According to r2SCAN meta-GGA, LaPd4P2 [P42/mnm] has a volume of the unit cell of 234.4 Å³, a number of formula units Z of 2 and a volume per atom of 16.74 Å³.